Simulation summary

CoO(OH) (R3m, no. 160) by r2SCAN+rVV10 -> cell volume V (hexagonal axes, Z = 3) 91.20 Å³
Cs₂TeSe₂S₂ (C2/m, no. 12) by r2SCAN+rVV10 -> cell volume V (Z = 4) 932.1 Å³
ZrTe (I41md) by CAM-B3LYP -> cell volume V (Z = 4) 191.3 Å³
MgZn₃SeS₂Te (Amm2, no. 38) by r²SCAN -> cell volume V (16 atoms) 373.2 Å³, volume per atom 23.33 Å³
TbRhIn (P-62m) by r²SCAN -> cell volume V (9 atoms) 190.2 Å³
VO (Pbcm, no. 57) by r²SCAN -> cell volume V (Z = 4) 77.44 Å³, volume per atom 9.680 Å³
Co₃Se₈ (R3̄, no. 148) by r²SCAN -> cell volume V (hexagonal axes, Z = 3) 598.6 Å³
BaSrZrSnO₆ (F4̄3m, no. 216) by GGA-PBEsol -> cell volume V (Z = 4) 559.9 Å³, volume per atom 14.00 Å³
YTaAs (I4/mmm, no. 139) by GGA-PBEsol -> cell volume V 238.1 Å³, number of formula units Z 4
WPt₄Al₃ (P4/mmm, no. 123) by r²SCAN -> cell volume V (8 atoms) 116.4 Å³
rock-salt HfN (Fm3̄m, no. 225) by optB88-vdW -> cell volume V (8 atoms) 92.18 Å³
TiPt₃Al₂ (P3̄m1, no. 164) by GGA-PBE -> cell volume V 91.69 Å³, number of atoms in the cell 6, volume per atom 15.28 Å³
In8Tc(PF6)7F6 (P1) by r²SCAN -> cell volume V (Z = 1) 974.1 Å³, volume per atom 15.22 Å³
AgMg₂InS₄ (Pmn2₁, no. 31) by r2SCAN+rVV10 -> cell volume V (Z = 2) 374.1 Å³
ZrGaAl (P6̄m2, no. 187) by r²SCAN -> cell volume V 53.73 Å³, number of atoms in the cell 3
Mg₃Al₃Si₂TaO₁₄ (P321, no. 150) by r²SCAN -> cell volume V (23 atoms) 243.2 Å³